Computed values

crystal  symmetry  functional  remark  result
Sn2Ag2Sr  P4/nmm, No. 129  r²SCAN  -  N(E_F) with SOC 0.39 per eV per atom
Ga2AsP(100) (P-4m2) [zincblende (110)]/ZnGeAs2(110) (I-42d) stack  -  r2SCAN+rVV10 with dielectric-dependent hybrid r2SCAN band edges  not checked against measurements  hole barrier from Ga2AsP into ZnGeAs2 -0.31 eV; electron barrier from ZnGeAs2 into Ga2AsP 0.56 eV
Ga2CuLi4SbS8(001) surface  P-42m, No. 111  r2SCAN+rVV10  may be polar  surface energy γ 1.3 J/m^2
Pu2NpRb2Se6  C2/m, No. 12  r2SCAN+rVV10  -  magnitude of the Np spin magnetic moment with spin-orbit coupling 3.03 Bohr magnetons; magnitude of the Pu spin magnetic moment with spin-orbit coupling 4.60 Bohr magnetons; total spin magnetic moment with spin-orbit coupling 12.57 μB per formula unit